[r2SCAN] MoFe2Pt3 (space group P4/mmm): states at Fermi level with spin-orbit coupling = 0.54 per eV per atom
[r2SCAN] MnIr6Al5 (space group Cmmm): states at Fermi level with spin-orbit coupling = 0.14 per eV per atom, cohesive energy with spin-orbit coupling = 5.89 eV/atom
[r2SCAN] Ba2Pd2Au (space group Immm): states at Fermi level with spin-orbit coupling = 0.46 per eV per atom
[r2SCAN] ScRh6Ir (space group Fm-3m): states at Fermi level with spin-orbit coupling = 0.77 per eV per atom, cohesive energy with spin-orbit coupling = 5.64 eV/atom
[r2SCAN] Au4In2Si (space group P21/m): states at Fermi level with spin-orbit coupling = 0.31 per eV per atom
[r2SCAN+rVV10] BaSn4Bi2 (space group C2/m): states at Fermi level with spin-orbit coupling = 0.44 per eV per atom
[r2SCAN] SrAgIn2Sn (space group I4mm): states at Fermi level with spin-orbit coupling = 0.18 per eV per atom
[r2SCAN+rVV10] La5Sb2Te2 (space group Cmce): states at Fermi level with spin-orbit coupling = 0.70 per eV per atom
[r2SCAN] Pd6Cu2Sb (space group C2/m): states at Fermi level with spin-orbit coupling = 0.44 per eV per atom
[r2SCAN] NbPt5 (space group Cmmm): states at Fermi level with spin-orbit coupling = 0.74 per eV per atom, cohesive energy with spin-orbit coupling = 5.85 eV/atom
[r2SCAN+rVV10] GaSiTe4 (space group I-4): states at Fermi level with spin-orbit coupling = 0.82 per eV per atom
[r2SCAN] La2Pd3PtGa4 (space group P-4m2): states at Fermi level with spin-orbit coupling = 0.63 per eV per atom